Calculated properties

Q: What does r²SCAN give for FrLa2F7 [Cmmm]?
A: The hole mass (along a) is 0.99 m_e and the hole mass (along b) is 10 m_e.

Task: estimate the r2SCAN+rVV10 result for Cs3ScTe3 [C2/m].
Answer: volume 48.7 Å³ per atom

Task: estimate the HSE06 result for NaYCu2P2 [P-3m1].
Answer: calculated band gap 0.00 eV

Q: What does r²SCAN give for La8Cu7O19 [C2/c]?
A: The net moment is 0.00 μB per atom.

Task: estimate the r2SCAN+rVV10 with HSE06 band edges result for Co<sub>2</sub>FeAl(100) on ZnGa<sub>2</sub>O<sub>4</sub>(100) (remark: this method failed a lab check: a barrier's change between two metals on one substrate).
Answer: electron barrier 1.14 eV and hole barrier 3.28 eV

Q: What does r²SCAN give for Ni<sub>2</sub>Pt [P1]?
A: The energy of formation is -0.08 eV per atom.

Q: What does r2SCAN with HSE06 band edges give for Hf-site Sm in Hf<sub>3</sub>SiO<sub>8</sub> [I-42m] (on the 2a site, fractional coordinates 0, 0, 0)?
A: The unpaired electrons outside 4f shells (charge +1) is 0.00, the unpaired electrons outside 4f shells (charge 0) is 1 and the unpaired electrons outside 4f shells (charge -1) is 0.00.

Q: What does r2SCAN with HSE06 band edges give for O-site N in RbBe<sub>2</sub>P<sub>3</sub>O<sub>10</sub> [C2/c] (Wyckoff position 8f (0.05, 0.27, 0.65), at the chemical potential limit most favorable to the defect)?
A: The formation energy with Fermi level at valence band top (charge +1) is 1.96 eV, the formation energy with Fermi level at valence band top (charge 0) is 2.11 eV and the formation energy with Fermi level at valence band top (charge -1) is 4.74 eV.